{"compound": "B2 ScPt", "space_group": "Pm-3m", "method": "r2SCAN", "states at the Fermi level [per eV per atom]": 0.54}
{"compound": "La2SeCl2", "space_group": "R-3m", "method": "r2SCAN+rVV10", "states at the Fermi level [per eV per atom]": 0.44}
{"compound": "NiMn2Se5", "space_group": "Cmcm, no. 63", "method": "r2SCAN+rVV10", "states at the Fermi level [per eV per atom]": 0.31}
{"compound": "CaPd6Al4", "space_group": "P-6m2, no. 187", "method": "r2SCAN", "states at the Fermi level [per eV per atom]": 0.29}